[HISS] MgZnPb2As4 (magnesium zinc lead arsenide) (I-4, tetragonal): volume of the unit cell = 437.2 Å³, number of formula units Z = 2
[r2SCAN meta-GGA] anti-Ruddlesden–Popper Ca4As2O: volume of the unit cell = 316.4 Å³, number of formula units Z = 2
[r2SCAN meta-GGA] Zr3Fe4Ge4 (zirconium iron germanide) (Immm, orthorhombic): volume of the unit cell = 345.2 Å³, number of formula units Z = 2
[HSE06 hybrid DFT] YPdCdGe2 (yttrium palladium cadmium germanide) (F222, orthorhombic): volume of the unit cell = 388.6 Å³, number of formula units Z = 4
[r2SCAN meta-GGA] LaLu2AlO6 (R3): volume of the unit cell (hexagonal axes) = 394.2 Å³, number of atoms in the cell = 30
[HSE06 hybrid DFT] CuAl4MnSe8 (R3m): volume of the unit cell (hexagonal axes) = 886.6 Å³, number of atoms in the cell = 42, volume per atom = 21.11 Å³
[mBEEF] cubic SnCa2 (Fm-3m, cubic): volume of the unit cell (12 atoms) = 439.4 Å³
[r2SCAN meta-GGA] FeInO3 (R3m): volume of the unit cell (hexagonal axes) = 176.2 Å³, number of formula units Z = 3, volume per atom = 11.75 Å³
[r2SCAN meta-GGA] K2ZrO3 (potassium zirconium oxide) (Pnma, orthorhombic): volume of the unit cell = 427.4 Å³, number of atoms in the cell = 24
[GGA-PBE] BaMgSnS4 (barium magnesium tin sulfide) (Cc, monoclinic): volume of the unit cell = 817.0 Å³, number of formula units Z = 4
[r2SCAN meta-GGA] beta-Ga2O3 (C2/m, monoclinic): volume of the unit cell = 210.0 Å³, number of formula units Z = 4
[DFT-LDA] CsAuCaTe2 (cesium gold calcium telluride) (Cmme, orthorhombic): volume of the unit cell (20 atoms) = 713.2 Å³